Computed values

| crystal | space group | functional | remark | result | measured |
|---|---|---|---|---|---|
| AlNb4W | C2/m | PBEsol+DMFT | - | electronic specific-heat coefficient γ 16.932 mJ/(mol K²) | - |
| Ba5S4I | C2/m | r2SCAN+rVV10 | - | convex hull distance ΔE_hull 5 meV per atom; cohesive energy Ec 4.77 eV atom⁻¹; N(EF) 0.26 per eV per atom; band-structure Sommerfeld coefficient γ_band 6.2 mJ/(mol K²); ρ 4.60 g cm⁻³; formation energy per atom including spin-orbit coupling -2.281 eV atom⁻¹ | - |
| B2GaPt9Y3 | P-3m1 | r2SCAN | - | convex hull distance ΔE_hull 82 meV per atom; cohesive energy Ec 6.19 eV atom⁻¹; N(EF) 0.14 per eV per atom; band-structure Sommerfeld coefficient γ_band 5.0 mJ/(mol K²); ρ 13.69 g cm⁻³; formation energy per atom including spin-orbit coupling -0.902 eV atom⁻¹ | - |
| Au2Bi intermetallic | - | r2SCAN | - | (V_compound − V_elements)/V_elements -10.1 %; enthalpy of formation from the elements 5.16 kJ/mol; energy above competing phases 5.1 kJ/mol | - |
| ordered In0.5Ga0.5VO4 | C2/m | PET-OMAD-S (machine-learned potential) | - | average linear CTE at 300 K 4.130 ×10⁻⁶ K⁻¹; average Grüneisen parameter at 300 K 0.436; Cp at 300 K 110.76 J/(mol K); 298.15 K entropy 112.14 J/(mol K) | - |
| BiGaO6Ru | P42nm | r2SCAN | - | molar heat capacity at constant volume at 50 K 22.5 J/(mol K); molar heat capacity at constant volume at 100 K 66.6 J/(mol K); molar heat capacity at constant volume at 200 K 134.1 J/(mol K); molar heat capacity at constant volume at 298 K 171.0 J/(mol K); molar heat capacity at constant volume at 600 K 207.9 J/(mol K); molar heat capacity at constant volume at 1000 K 218.7 J/(mol K) | - |
| Te63Se24As13 glass | - | r2SCAN+rVV10 | a learned potential made the glass | vibrational entropy (300 K) 5.88 k_B per atom; zero-point energy (ZPE) 19.1 meV per atom | - |
| hexagonal La2O3 | - | r2SCAN, harmonic | - | upper edge divided by lower edge of the lowest-frequency gap in the r2SCAN phonon spectrum (set to 1 without a gap) 1; E_ZPE (r2SCAN) 47.0 meV per atom; vib. entropy (298 K, r2SCAN) 132.0 J/(mol K) | standard entropy 127 J/(mol K) (trigonal) |
| Ba2Al2Se5 | C2/c | PET-MAD, harmonic, at constant volume, on a structure that the potential relaxed and DFT didn't | - | harmonic heat capacity at 298 K by a learned potential 208.8 J/(mol K) | - |
| CaIn3Zn | I4mm | r2SCAN | - | convex hull distance ΔE_hull 26 meV per atom; cohesive energy Ec 2.49 eV atom⁻¹; N(EF) 0.18 per eV per atom; band-structure Sommerfeld coefficient γ_band 2.15 mJ/(mol K²); ρ 6.04 g cm⁻³ | - |
| Sc5Ni4In | P4/mmm | r2SCAN | - | convex hull distance ΔE_hull 13 meV per atom; cohesive energy Ec 4.60 eV atom⁻¹; N(EF) 0.64 per eV per atom; band-structure Sommerfeld coefficient γ_band 15.2 mJ/(mol K²); ρ 5.63 g cm⁻³ | - |
| Y3RhPt2Zn2Sn | Amm2 | r2SCAN | - | convex hull distance ΔE_hull 31 meV per atom; cohesive energy Ec 4.91 eV atom⁻¹; N(EF) 0.62 per eV per atom; band-structure Sommerfeld coefficient γ_band 13.23 mJ/(mol K²); ρ 9.28 g cm⁻³; formation energy per atom including spin-orbit coupling -0.967 eV atom⁻¹ | - |
| Al2O3-SiO2-Y2O3 glass (molar ratio 41.8:50.7:7.5) | - | r2SCAN+rVV10 | a learned potential made the glass | vibrational entropy (300 K) 1.71 k_B per atom; zero-point energy (ZPE) 93.4 meV per atom | - |
| AlCuRuSc | Pmmm | r2SCAN | - | convex hull distance ΔE_hull 60 meV per atom; cohesive energy Ec 4.96 eV atom⁻¹; N(EF) 0.48 per eV per atom; band-structure Sommerfeld coefficient γ_band 4.52 mJ/(mol K²); ρ 6.67 g cm⁻³ | - |
| Ge3LaNi | I4mm | PBEsol+DMFT at 600 K with a fixed double counting | - | magnetic-ion share of the DMFT DOS at the gap edge where that share is smaller (0 if gapless or if a wide band sets the gap) 0.00 %; electronic heat capacity coefficient by DMFT 3.0 mJ/(mol K²) | - |
| Ag2ZnSiO4 | Pc | r2SCAN | - | molar heat capacity at constant volume at 50 K 50.4 J/(mol K); molar heat capacity at constant volume at 100 K 85.6 J/(mol K); molar heat capacity at constant volume at 200 K 128.8 J/(mol K); molar heat capacity at constant volume at 298 K 152.8 J/(mol K); molar heat capacity at constant volume at 600 K 183.2 J/(mol K); molar heat capacity at constant volume at 1000 K 192.8 J/(mol K) | - |